Computed values

Calculations on MgVO2(PO4) [P1, No. 1] with DFT (r2SCAN) yield a unit-cell volume of 96.03 Å³ and a number of formula units Z of 1.

With DFT (r2SCAN), we obtain for alpha-MgH2 a unit-cell volume (6 atoms) of 59.78 Å³.

With PET-OMAD-S (machine-learned potential), we obtain for In2PAs [P3m1] a unit-cell volume of 321.5 Å³ and a number of formula units Z of 3.

With DFT (r2SCAN), we obtain for Nb5Si3P [P63/mcm, No. 193] a unit-cell volume of 280.6 Å³ and a number of atoms in the cell of 18.

With WC, we obtain for face-centered cubic Zr a unit-cell volume of 89.16 Å³ and a number of atoms in the cell of 4.

With DFT (r2SCAN), we obtain for Ba2CaB2Se5S [P1] a unit-cell volume of 298.2 Å³, a number of atoms in the cell of 11 and a volume per atom of 27.11 Å³.

With DFT (PBEsol), we obtain for NiAs-type BeSe a unit-cell volume of 57.71 Å³ and a number of formula units Z of 2.

With r²SCAN+rVV10, we obtain for K2C4O2S2·2H2O [P21/c, No. 14] a unit-cell volume of 447.4 Å³ and a number of atoms in the cell of 32.

Calculations on BPO4 [Pa-3, No. 205] with DFT (r2SCAN) yield a unit-cell volume (Z = 8) of 459.4 Å³ and a volume per atom of 9.570 Å³.

With r²SCAN+U, we obtain for CoV2O4 [I41/amd, No. 141] a unit-cell volume of 299.3 Å³ and a number of atoms in the cell of 28.

With DFT (PBEsol), we obtain for AuCuSn2 [P-3m1, No. 164] a unit-cell volume (Z = 1) of 81.05 Å³.

With optB86b-vdW, we obtain for pilsenite (Bi4Te3) [R-3m] a unit-cell volume (hexagonal axes) of 723.5 Å³, a number of formula units Z of 3 and a volume per atom of 34.45 Å³.